DFT results

cubic Ni$_{3}$VTe$_{4}$ in #215 was studied in r²SCAN, where its Drude plasma energy ħΩ_p equals 2.31 eV, its rms Fermi velocity ⟨v_F²⟩^(1/2) equals 3.29 ×10⁵ m/s, its resistivity–mean free path product (ρλ) equals 31.6 ×10⁻¹⁶ Ω m² and its current spin polarization equals -19 %.
monoclinic Pd$_{2}$Ag$_{2}$Bi in #12 was studied in r²SCAN, where its Drude plasma energy ħΩ_p equals 5.55 eV, its rms Fermi velocity ⟨v_F²⟩^(1/2) equals 7.76 ×10⁵ m/s, its resistivity–mean free path product (ρλ) equals 13.1 ×10⁻¹⁶ Ω m², its min. plasma freq. equals 4.35 eV, its ω$_{p}$,max equals 6.66 eV and its ρλ along the most favorable axis equals 9.57 ×10⁻¹⁶ Ω m².
Within r²SCAN, tetragonal Sc$_{2}$Pt$_{4}$AlSi$_{3}$ in #115 is found to have a Drude plasma energy ħΩ_p of 3.99 eV, an rms Fermi velocity ⟨v_F²⟩^(1/2) of 4.55 ×10⁵ m/s, a resistivity–mean free path product (ρλ) of 15.1 ×10⁻¹⁶ Ω m², a min. plasma freq. of 3.94 eV, an ω$_{p}$,max of 4.10 eV and a ρλ along the most favorable axis of 14.8 ×10⁻¹⁶ Ω m².
tetragonal SrIrPdSn$_{2}$ in #129 was studied in r²SCAN, where its Drude plasma energy ħΩ_p equals 4.15 eV, its rms Fermi velocity ⟨v_F²⟩^(1/2) equals 5.43 ×10⁵ m/s, its resistivity–mean free path product (ρλ) equals 16.7 ×10⁻¹⁶ Ω m², its min. plasma freq. equals 2.78 eV, its ω$_{p}$,max equals 4.69 eV and its ρλ along the most favorable axis equals 13.3 ×10⁻¹⁶ Ω m².
cubic Sc$_{4}$Ir$_{7}$Ga$_{6}$ in #229 was studied in r²SCAN, where its Drude plasma energy ħΩ_p equals 2.70 eV, its rms Fermi velocity ⟨v_F²⟩^(1/2) equals 3.63 ×10⁵ m/s and its resistivity–mean free path product (ρλ) equals 26.2 ×10⁻¹⁶ Ω m².
Sr2PtSi3 in Fmmm was studied in r²SCAN, where its Drude plasma energy ħΩ_p equals 3.08 eV, its rms Fermi velocity ⟨v_F²⟩^(1/2) equals 4.91 ×10⁵ m/s, its resistivity–mean free path product (ρλ) equals 26.6 ×10⁻¹⁶ Ω m², its min. plasma freq. equals 1.75 eV, its ω$_{p}$,max equals 3.75 eV and its ρλ along the most favorable axis equals 18.5 ×10⁻¹⁶ Ω m².
Am2Se2S in Cmcm was studied in r²SCAN+rVV10, where its Drude plasma energy ħΩ_p equals 1.42 eV, its rms Fermi velocity ⟨v_F²⟩^(1/2) equals 1.50 ×10⁵ m/s, its resistivity–mean free path product (ρλ) equals 43.7 ×10⁻¹⁶ Ω m², its min. plasma freq. equals 1.17 eV, its ω$_{p}$,max equals 1.69 eV and its ρλ along the most favorable axis equals 33.8 ×10⁻¹⁶ Ω m².
Within r²SCAN, tetragonal SrAgAu$_{2}$Ga in #119 is found to have a Drude plasma energy ħΩ_p of 5.18 eV, an rms Fermi velocity ⟨v_F²⟩^(1/2) of 8.52 ×10⁵ m/s, a resistivity–mean free path product (ρλ) of 16.0 ×10⁻¹⁶ Ω m², a min. plasma freq. of 4.45 eV, an ω$_{p}$,max of 5.50 eV and a ρλ along the most favorable axis of 14.0 ×10⁻¹⁶ Ω m².
Within r²SCAN, tetragonal SrY$_{2}$Pd$_{3}$ in #123 is found to have a Drude plasma energy ħΩ_p of 5.20 eV, an rms Fermi velocity ⟨v_F²⟩^(1/2) of 6.58 ×10⁵ m/s, a resistivity–mean free path product (ρλ) of 12.7 ×10⁻¹⁶ Ω m², a min. plasma freq. of 4.89 eV, an ω$_{p}$,max of 5.35 eV and a ρλ along the most favorable axis of 12.0 ×10⁻¹⁶ Ω m².
Within r²SCAN, tetragonal NiCu$_{2}$Al$_{4}$ in #139 is found to have a Drude plasma energy ħΩ_p of 6.55 eV, an rms Fermi velocity ⟨v_F²⟩^(1/2) of 10.2 ×10⁵ m/s, a resistivity–mean free path product (ρλ) of 12.2 ×10⁻¹⁶ Ω m², a min. plasma freq. of 6.46 eV, an ω$_{p}$,max of 6.71 eV and a ρλ along the most favorable axis of 11.9 ×10⁻¹⁶ Ω m².
Y4CCl6 in Pbam was studied in r²SCAN+rVV10, where its Drude plasma energy ħΩ_p equals 1.97 eV, its rms Fermi velocity ⟨v_F²⟩^(1/2) equals 3.63 ×10⁵ m/s, its resistivity–mean free path product (ρλ) equals 48.1 ×10⁻¹⁶ Ω m², its min. plasma freq. equals 0.70 eV, its ω$_{p}$,max equals 3.26 eV and its ρλ along the most favorable axis equals 18.5 ×10⁻¹⁶ Ω m².
orthorhombic LaFe$_{2}$Al in #51 was studied in r²SCAN, where its Drude plasma energy ħΩ_p equals 2.19 eV, its rms Fermi velocity ⟨v_F²⟩^(1/2) equals 2.41 ×10⁵ m/s, its resistivity–mean free path product (ρλ) equals 28.5 ×10⁻¹⁶ Ω m², its min. plasma freq. equals 1.15 eV, its ω$_{p}$,max equals 3.05 eV and its ρλ along the most favorable axis equals 15.6 ×10⁻¹⁶ Ω m².
Mg4Cu3 in P6/mmm was studied in r²SCAN, where its Drude plasma energy ħΩ_p equals 6.32 eV, its rms Fermi velocity ⟨v_F²⟩^(1/2) equals 8.97 ×10⁵ m/s, its resistivity–mean free path product (ρλ) equals 11.6 ×10⁻¹⁶ Ω m², its min. plasma freq. equals 5.79 eV, its ω$_{p}$,max equals 6.57 eV and its ρλ along the most favorable axis equals 10.8 ×10⁻¹⁶ Ω m².
Within r²SCAN, monoclinic HfTa$_{3}$N$_{6}$ in #11 is found to have a Drude plasma energy ħΩ_p of 1.90 eV, an rms Fermi velocity ⟨v_F²⟩^(1/2) of 2.70 ×10⁵ m/s, a resistivity–mean free path product (ρλ) of 43.8 ×10⁻¹⁶ Ω m², a min. plasma freq. of 1.29 eV, an ω$_{p}$,max of 2.56 eV and a ρλ along the most favorable axis of 24.4 ×10⁻¹⁶ Ω m².
monoclinic Ca$_{2}$PtGe$_{3}$ in #8 was studied in r²SCAN, where its Drude plasma energy ħΩ_p equals 2.93 eV, its rms Fermi velocity ⟨v_F²⟩^(1/2) equals 5.25 ×10⁵ m/s, its resistivity–mean free path product (ρλ) equals 31.8 ×10⁻¹⁶ Ω m², its min. plasma freq. equals 2.06 eV, its ω$_{p}$,max equals 3.53 eV and its ρλ along the most favorable axis equals 21.5 ×10⁻¹⁶ Ω m².
Within r²SCAN, tetragonal NbPd$_{6}$In in #123 is found to have a Drude plasma energy ħΩ_p of 2.29 eV, an rms Fermi velocity ⟨v_F²⟩^(1/2) of 4.66 ×10⁵ m/s, a resistivity–mean free path product (ρλ) of 49.2 ×10⁻¹⁶ Ω m², a min. plasma freq. of 2.24 eV, an ω$_{p}$,max of 2.39 eV and a ρλ along the most favorable axis of 45.8 ×10⁻¹⁶ Ω m².
2H-NbTe2 in P63/mmc was studied in r²SCAN+rVV10, where its Drude plasma energy ħΩ_p equals 1.52 eV, its rms Fermi velocity ⟨v_F²⟩^(1/2) equals 2.26 ×10⁵ m/s, its resistivity–mean free path product (ρλ) equals 50.9 ×10⁻¹⁶ Ω m², its min. plasma freq. equals 0.40 eV, its ω$_{p}$,max equals 1.84 eV and its ρλ along the most favorable axis equals 35.0 ×10⁻¹⁶ Ω m².
Within r²SCAN+U+rVV10, Tl4CrBr7 in C2/m is found to have a Drude plasma energy ħΩ_p of 1.25 eV, an rms Fermi velocity ⟨v_F²⟩^(1/2) of 3.41 ×10⁵ m/s, a resistivity–mean free path product (ρλ) of 127 ×10⁻¹⁶ Ω m², a min. plasma freq. of 0.53 eV, an ω$_{p}$,max of 1.95 eV and a ρλ along the most favorable axis of 62.7 ×10⁻¹⁶ Ω m².
tetragonal Ba$_{2}$AgSn$_{7}$ in #115 was studied in r²SCAN, where its Drude plasma energy ħΩ_p equals 4.53 eV, its rms Fermi velocity ⟨v_F²⟩^(1/2) equals 8.32 ×10⁵ m/s, its resistivity–mean free path product (ρλ) equals 22.7 ×10⁻¹⁶ Ω m², its min. plasma freq. equals 1.01 eV, its ω$_{p}$,max equals 5.50 eV and its ρλ along the most favorable axis equals 15.8 ×10⁻¹⁶ Ω m².
orthorhombic VRuIrPt in #47 was studied in r²SCAN, where its Drude plasma energy ħΩ_p equals 5.48 eV, its rms Fermi velocity ⟨v_F²⟩^(1/2) equals 6.18 ×10⁵ m/s, its resistivity–mean free path product (ρλ) equals 10.9 ×10⁻¹⁶ Ω m², its min. plasma freq. equals 5.11 eV, its ω$_{p}$,max equals 5.89 eV and its ρλ along the most favorable axis equals 9.56 ×10⁻¹⁶ Ω m².
monoclinic Pu$_{4}$Sb$_{2}$AsN$_{2}$ in #12 was studied in r²SCAN, where its Drude plasma energy ħΩ_p equals 0.94 eV, its rms Fermi velocity ⟨v_F²⟩^(1/2) equals 1.16 ×10⁵ m/s, its resistivity–mean free path product (ρλ) equals 69.5 ×10⁻¹⁶ Ω m², its min. plasma freq. equals 0.32 eV, its ω$_{p}$,max equals 1.38 eV and its ρλ along the most favorable axis equals 33.0 ×10⁻¹⁶ Ω m².
Within r²SCAN, Ca3Ni2Zn2P4 in P-3m1 is found to have a Drude plasma energy ħΩ_p of 3.34 eV, an rms Fermi velocity ⟨v_F²⟩^(1/2) of 4.76 ×10⁵ m/s, a resistivity–mean free path product (ρλ) of 25.0 ×10⁻¹⁶ Ω m², a min. plasma freq. of 0.24 eV, an ω$_{p}$,max of 4.09 eV and a ρλ along the most favorable axis of 16.7 ×10⁻¹⁶ Ω m².
Within r²SCAN, orthorhombic La$_{2}$Ir$_{2}$Ga in #71 is found to have a Drude plasma energy ħΩ_p of 3.60 eV, an rms Fermi velocity ⟨v_F²⟩^(1/2) of 4.00 ×10⁵ m/s, a resistivity–mean free path product (ρλ) of 17.3 ×10⁻¹⁶ Ω m², a min. plasma freq. of 2.66 eV, an ω$_{p}$,max of 4.63 eV and a ρλ along the most favorable axis of 12.2 ×10⁻¹⁶ Ω m².
Within r²SCAN, tetragonal TaPdAl$_{2}$ in #123 is found to have a Drude plasma energy ħΩ_p of 4.59 eV, an rms Fermi velocity ⟨v_F²⟩^(1/2) of 5.77 ×10⁵ m/s, a resistivity–mean free path product (ρλ) of 14.4 ×10⁻¹⁶ Ω m², a min. plasma freq. of 4.34 eV, an ω$_{p}$,max of 4.71 eV and a ρλ along the most favorable axis of 13.7 ×10⁻¹⁶ Ω m².
YSc2InO in P4/mmm was studied in r²SCAN, where its Drude plasma energy ħΩ_p equals 3.61 eV, its rms Fermi velocity ⟨v_F²⟩^(1/2) equals 3.65 ×10⁵ m/s, its resistivity–mean free path product (ρλ) equals 13.9 ×10⁻¹⁶ Ω m², its min. plasma freq. equals 3.57 eV, its ω$_{p}$,max equals 3.70 eV and its ρλ along the most favorable axis equals 13.9 ×10⁻¹⁶ Ω m².
HfTi2Ga in P4/mmm was studied in r²SCAN, where its Drude plasma energy ħΩ_p equals 2.96 eV, its rms Fermi velocity ⟨v_F²⟩^(1/2) equals 2.84 ×10⁵ m/s, its resistivity–mean free path product (ρλ) equals 16.8 ×10⁻¹⁶ Ω m², its min. plasma freq. equals 2.67 eV, its ω$_{p}$,max equals 3.46 eV and its ρλ along the most favorable axis equals 12.3 ×10⁻¹⁶ Ω m².
tetragonal CaCuIn$_{5}$ in #123 was studied in r²SCAN, where its Drude plasma energy ħΩ_p equals 6.49 eV, its rms Fermi velocity ⟨v_F²⟩^(1/2) equals 9.53 ×10⁵ m/s, its resistivity–mean free path product (ρλ) equals 12.0 ×10⁻¹⁶ Ω m², its min. plasma freq. equals 5.81 eV, its ω$_{p}$,max equals 6.80 eV and its ρλ along the most favorable axis equals 11.4 ×10⁻¹⁶ Ω m².
orthorhombic La$_{2}$Pt$_{9}$Ga in #65 was studied in r²SCAN, where its Drude plasma energy ħΩ_p equals 3.52 eV, its rms Fermi velocity ⟨v_F²⟩^(1/2) equals 4.23 ×10⁵ m/s, its resistivity–mean free path product (ρλ) equals 17.8 ×10⁻¹⁶ Ω m², its min. plasma freq. equals 3.27 eV, its ω$_{p}$,max equals 3.72 eV and its ρλ along the most favorable axis equals 16.2 ×10⁻¹⁶ Ω m².
Within r²SCAN, tetragonal Rh$_{2}$MoIn in #123 is found to have a Drude plasma energy ħΩ_p of 5.63 eV, an rms Fermi velocity ⟨v_F²⟩^(1/2) of 6.03 ×10⁵ m/s, a resistivity–mean free path product (ρλ) of 9.96 ×10⁻¹⁶ Ω m², a min. plasma freq. of 5.62 eV, an ω$_{p}$,max of 5.64 eV and a ρλ along the most favorable axis of 9.44 ×10⁻¹⁶ Ω m².
Within r²SCAN, orthorhombic Nb$_{13}$Au$_{3}$ in #47 is found to have a Drude plasma energy ħΩ_p of 2.39 eV, an rms Fermi velocity ⟨v_F²⟩^(1/2) of 2.03 ×10⁵ m/s, a resistivity–mean free path product (ρλ) of 19.5 ×10⁻¹⁶ Ω m², a min. plasma freq. of 2.19 eV, an ω$_{p}$,max of 2.65 eV and a ρλ along the most favorable axis of 17.0 ×10⁻¹⁶ Ω m².
Within r²SCAN, monoclinic Cr$_{2}$Mn$_{5}$N$_{2}$ in #12 is found to have a Drude plasma energy ħΩ_p of 1.80 eV, an rms Fermi velocity ⟨v_F²⟩^(1/2) of 1.66 ×10⁵ m/s, a resistivity–mean free path product (ρλ) of 28.1 ×10⁻¹⁶ Ω m², a min. plasma freq. of 1.32 eV, an ω$_{p}$,max of 2.23 eV and a ρλ along the most favorable axis of 19.6 ×10⁻¹⁶ Ω m².
Within r²SCAN, orthorhombic SrAuZn in #62 is found to have a Drude plasma energy ħΩ_p of 4.53 eV, an rms Fermi velocity ⟨v_F²⟩^(1/2) of 5.83 ×10⁵ m/s, a resistivity–mean free path product (ρλ) of 15.1 ×10⁻¹⁶ Ω m², a min. plasma freq. of 3.34 eV, an ω$_{p}$,max of 5.45 eV and a ρλ along the most favorable axis of 11.2 ×10⁻¹⁶ Ω m².